| Formula | Space group | Method | Result |
|---|---|---|---|
| rhombohedral perovskite mercury titanate | R3c, rhombohedral | r2SCAN meta-GGA | calculated density 8.53 g/cm^3; energy relative to competing phases 72 meV atom⁻¹; energy of cohesion 4.80 eV per atom |
| Sc2Mg2N2SO | I4/mmm, tetragonal | r2SCAN meta-GGA | calculated density 3.605 g/cm^3; mean NN distance 2.244 Å; cell parameter a 4.597 Å; lattice constant c 9.356 Å; mean O–neighbor distance (6 nearest neighbors) 2.248 Å; mean S–neighbor distance (6 nearest neighbors) 2.376 Å |
| OsRuRe2 | P-6m2, hexagonal | r2SCAN meta-GGA | calculated density 19.41 g/cm^3; energy relative to competing phases 16 meV atom⁻¹; energy of cohesion 7.36 eV per atom; total density of states (TDOS) at E_F 0.66 per eV per atom |
| V2GaInO6 | P21, monoclinic | r2SCAN+U | calculated density 5.62 g/cm^3; energy relative to competing phases 31 meV atom⁻¹ |